DFT results

Crystal	Space group	Case	Method	Remark	Result
Li2SrGeS4	I-42m	Ge vacancy	r2SCAN with HSE06 band edges	further charges may be stable	zero phonon line (electron capture at charge +2) 1.68 eV; relaxation energy (electron capture at charge +2) 0.84 eV; mean phonon energy (electron capture at charge +2) 32 meV; lower bound on the Huang Rhys factor (electron capture at charge +2) 25.9; classical barrier to nonradiative capture (electron capture at charge +2) 0.22 eV; emission peak if radiative (electron capture at charge +2) 0.85 eV
SrSnTeO6	P312	Te on Sn's site	r2SCAN with HSE06 band edges	further charges may be stable	zero phonon line (hole capture at charge 0) 2.71 eV; relaxation energy (hole capture at charge 0) 1.25 eV; mean phonon energy (hole capture at charge 0) 56 meV; classical barrier to nonradiative capture (hole capture at charge 0) 0.42 eV; emission peak if radiative (hole capture at charge 0) 1.46 eV; emission width at 300 K (hole capture at charge 0) 0.70 eV
La3ZnAlS7	P63	La on Zn's site	r2SCAN with HSE06 band edges	-	zero phonon line (hole capture at charge 0) 2.67 eV; relaxation energy (hole capture at charge 0) 0.78 eV; mean phonon energy (hole capture at charge 0) 25 meV; lower bound on the Huang Rhys factor (hole capture at charge 0) 31.3; classical barrier to nonradiative capture (hole capture at charge 0) 1.14 eV; emission peak if radiative (hole capture at charge 0) 1.89 eV
Be2CdSe3	Fdd2	Cd self-interstitial	r2SCAN with HSE06 band edges	-	zero phonon line (hole capture at charge +1) 1.73 eV; relaxation energy (hole capture at charge +1) 0.37 eV; emission peak if radiative (hole capture at charge +1) 1.36 eV; emission width at 300 K (hole capture at charge +1) 0.36 eV
K3OI	Pm-3m	I vacancy	r2SCAN+rVV10 with HSE06 band edges	-	zero phonon line (electron capture at charge +1) 1.32 eV; relaxation energy (electron capture at charge +1) 0.66 eV; mean phonon energy (electron capture at charge +1) 25 meV; lower bound on the Huang Rhys factor (electron capture at charge +1) 26.2; classical barrier to nonradiative capture (electron capture at charge +1) 0.17 eV; emission peak if radiative (electron capture at charge +1) 0.66 eV
LiCuCO3	P21/c	Zn on Li's site	r2SCAN with HSE06 band edges	-	zero phonon line (electron capture at charge 0) 1.83 eV; relaxation energy (electron capture at charge 0) 1.27 eV; mean phonon energy (electron capture at charge 0) 33 meV; classical barrier to nonradiative capture (electron capture at charge 0) 0.06 eV
lithium peroxide	C2/m	H interstitial defect	r2SCAN with HSE06 band edges	further charges may be stable	zero phonon line (electron capture at charge 0) 2.69 eV; relaxation energy (electron capture at charge 0) 1.15 eV; mean phonon energy (electron capture at charge 0) 95 meV; lower bound on the Huang Rhys factor (electron capture at charge 0) 12.0; classical barrier to nonradiative capture (electron capture at charge 0) 0.52 eV; emission peak if radiative (electron capture at charge 0) 1.54 eV
cesium nitrite	P3121	substitutional K impurity at the Cs site	r2SCAN with HSE06 band edges	-	zero phonon line (electron capture at charge +1) 2.84 eV; relaxation energy (electron capture at charge +1) 1.55 eV; mean phonon energy (electron capture at charge +1) 117 meV; emission peak if radiative (electron capture at charge +1) 1.29 eV; emission width at 300 K (electron capture at charge +1) 1.02 eV